{"compound": "ZrTeI", "space_group": "R-3m, No. 166", "method": "r2SCAN+rVV10", "unit cell volume (hexagonal axes, 18 atoms) [Å³]": 562.3}
{"compound": "Cu2ZnHfSe4", "space_group": "C2, No. 5", "method": "PET-MAD-S 1.6 (machine-learned potential)", "unit cell volume [Å³]": 366.1, "number of atoms in the cell": 16}
{"compound": "Nb2TaMo", "space_group": "C2/m, No. 12", "method": "HSE06", "unit-cell volume [Å³]": 137.2, "number of formula units Z": 2, "volume per atom [Å³]": 17.15}
{"compound": "Ba2Ti2Nb3O9", "space_group": "P4/mmm, No. 123", "method": "r2SCAN", "volume of the conventional unit cell (16 atoms) [Å³]": 206.7, "volume per atom [Å³]": 12.92}
{"compound": "Y3PS2", "space_group": "Immm, No. 71", "method": "LDA", "unit-cell volume (12 atoms) [Å³]": 243.4}
{"compound": "TiTaNb2C2N2", "space_group": "R-3m, No. 166", "method": "r2SCAN", "volume of the unit cell (hexagonal axes, 24 atoms) [Å³]": 256.1}
{"compound": "IrGaAl2", "space_group": "Cmcm", "method": "HISS", "unit cell volume (Z = 4) [Å³]": 240.7}
{"compound": "Mn6SiGe3", "space_group": "R3m, No. 160", "method": "PET-OMat-S (machine-learned potential)", "cell volume (hexagonal axes, 30 atoms) [Å³]": 406.0, "volume per atom [Å³]": 13.53}
{"compound": "Sb2STe2", "space_group": "Cm, No. 8", "method": "LDA", "remark": "doubtful: it relaxed to a cell whose proportions differ from the given one's by over 8%", "volume of the unit cell (20 atoms) [Å³]": 547.6, "volume per atom [Å³]": 27.38}
{"compound": "GdCoC2", "space_group": "Cc, No. 9", "method": "HSE06", "unit cell volume (16 atoms) [Å³]": 195.0}
{"compound": "Hf2Ti3Ga4", "space_group": "Cmcm, No. 63", "method": "PBEsol", "cell volume (Z = 4) [Å³]": 600.8, "volume per atom [Å³]": 16.69}
{"compound": "AgMoPO4F2", "space_group": "P-1", "method": "r2SCAN+rVV10", "cell volume [Å³]": 953.3, "number of formula units Z": 8, "volume per atom [Å³]": 13.24}
{"compound": "KLaZrSnO6", "space_group": "I-4, No. 82", "method": "MACE-MPA-0+D3(BJ) (machine-learned potential)", "unit cell volume (20 atoms) [Å³]": 273.8}
{"compound": "TlTaF6", "space_group": "R-3", "method": "PBEsol", "cell volume V (hexagonal axes, 24 atoms) [Å³]": 549.1, "volume per atom [Å³]": 22.88}
{"compound": "W2MoN5", "space_group": "C2221, No. 20", "method": "r2SCAN", "cell volume V [Å³]": 744.3, "number of atoms in the cell": 64}
{"compound": "NaHf5Ti2Si7Te7", "space_group": "Cc", "method": "r2SCAN", "conventional cell volume (88 atoms) [Å³]": 2145}
{"compound": "CaNiPH", "space_group": "P63mc, No. 186", "method": "r2SCAN", "volume of the unit cell (Z = 2) [Å³]": 118.8}
{"compound": "AgCuHgSiSe4", "space_group": "I-4, No. 82", "method": "AM05", "volume of the conventional unit cell (Z = 2) [Å³]": 380.3, "volume per atom [Å³]": 23.77}
{"compound": "YSc2GaC", "space_group": "P4/mmm, No. 123", "method": "PBEsol", "cell volume (Z = 1) [Å³]": 95.11}
{"compound": "bcc nickel", "method": "PBEsol", "unit-cell volume [Å³]": 20.89, "number of atoms in the cell": 2}
{"compound": "Ba4AgN", "space_group": "P21/c, No. 14", "method": "r2SCAN", "volume of the unit cell (Z = 4) [Å³]": 1045}
{"compound": "BaCuAgVS4", "space_group": "C2, No. 5", "method": "PET-OMat-S (machine-learned potential)", "cell volume V [Å³]": 371.1, "number of atoms in the cell": 16}
{"compound": "Nb2CSb", "space_group": "R-3m", "method": "PBEsol", "volume of the unit cell (hexagonal axes, 12 atoms) [Å³]": 188.2}
{"compound": "Sm2Fe6Si3", "space_group": "Amm2, No. 38", "method": "PBE", "unit cell volume [Å³]": 340.8, "number of atoms in the cell": 22}